First-principles data

We ran RPBE on the (001) face of La-Rh-In compound La2Rh2In (space group P4/mbm) and found that its RPBE dissociative adsorption energy of CH4 (adjacent fragments) is 0.67 eV.